| Crystal | Space group | Theory | Remark | Result |
|---|---|---|---|---|
| Cs$_{2}$Bi(CO$_{3}$)$_{2}$ | C2/m | DFT (r2SCAN) | - | electron effective mass m$_{n}$* (density of states) 19 m_e; effective density of states in the conduction band at 300 K 2.1e+21 cm⁻³; gap to the next-higher conduction band in the same spin channel 1.12 eV; hole eff. mass 34 m_e; density-of-states mass m$_{d}$* for holes 16 m_e; effective density of states at the valence band edge at 300 K 1.7e+21 cm⁻³ |
| BaW$_{2}$O$_{6}$ | C2/m | r²SCAN+U | - | Ba 5p orbital occupancy per atom 5.9; occupied Ba 5p band centre relative to the VBM -12.05 eV; W 5d orbital occupancy per atom 3.2; occupied W 5d band centre relative to the VBM -4.93 eV; O 2p orbital occupancy per atom 4.9; occupied O 2p band centre relative to the VBM -4.23 eV |
| Ba5Al5P | P-6m2 | DFT (r2SCAN) | - | Fermi-level DOS projected onto Ba 5d orbitals (per eV per Ba atom) 0.27; Fermi-level DOS projected onto Al 3p orbitals (per eV per Al atom) 0.13; Fermi-level DOS projected onto P 3p orbitals (per eV per P atom) 0.032 |
| Li$_{2}$CaZrF$_{8}$ | I$\bar{4}$m2 | hybrid DFT (HSE06) | - | calculated E$_{g}$^dir 8.85 eV; mass density 3.24 g cm⁻³; E$_{hull}$ (compound itself excluded from the hull) 14 meV/atom |
| KCoCrSe$_{3}$ | P2$_{1}$/m | DFT (r2SCAN) | - | bulk/shear modulus ratio 1.57; longitudinal speed of sound 3.52 km s⁻¹; v$_{t}$ 2.07 km s⁻¹; average sound speed v$_{avg}$ 2.29 km s⁻¹; Debye temperature 236 K; lower limit of lattice thermal conductivity 0.51 W/(m·K) |
| Ba2N2F | C2/c | DFT (r2SCAN) | without LO-TO splitting | highest-frequency Γ mode without LO–TO splitting 1313 1/cm |
| C$_{18}$H$_{24}$FeN$_{14}$O$_{6}$ | R$\bar{3}$ | r²SCAN + SOC | - | valence-band Δ$_{SO}$ 0.079 eV; valence-band spin splitting Δ$_{v}$ 0.00 meV; spin-splitting parameter α of the valence band 0.00 eV Å; conduction-band spin splitting 0.00 meV; spin-splitting coefficient α for conduction electrons 0.00 eV Å |
| Ca$_{2}$RhPd$_{3}$Ga$_{4}$ | P$\bar{4}$m2 | DFT (r2SCAN) | - | modulus of rigidity 26.3 GPa; modulus of elasticity in tension 72.6 GPa; Poisson ratio 0.38; mass density 7.00 g cm⁻³; bulk modulus under hydrostatic loading 101 GPa; Ranganathan–Ostoja-Starzewski anisotropy index 0.39 |
| HfZrFeIr | F$\bar{4}$3m | DFT (r2SCAN) | - | Fermi-level DOS projected onto Hf 5d orbitals (per eV per Hf atom) 0.33; Fermi-level DOS projected onto Zr 4d orbitals (per eV per Zr atom) 0.40; Fermi-level DOS projected onto Fe 3d orbitals (per eV per Fe atom) 0.29; Fermi-level DOS projected onto Ir 5d orbitals (per eV per Ir atom) 0.20 |
| InSnBi$_{2}$ | Fm$\bar{3}$m | r²SCAN+rVV10 | - | 450 nm reflectance 80 %; 550 nm reflectance 70 %; 633 nm reflectance 80 %; 650 nm reflectance 81 % |
| KHoP$_{4}$O$_{12}$ | C2/c | DFT (r2SCAN) | - | K 3p orbital occupancy per atom 6.0; occupied K 3p band centre relative to the VBM -11.09 eV; Ho 5d orbital occupancy per atom 1.1; occupied Ho 5d band centre relative to the VBM -3.72 eV; P 3p orbital occupancy per atom 1.1; occupied P 3p band centre relative to the VBM -5.78 eV |
| Li4AgCrCl8 | Cmmm | r²SCAN+U | - | shortest Cr–Cl distance 2.36 Å; shortest Li–Cl distance 2.52 Å; shortest Ag–Cl distance 2.71 Å |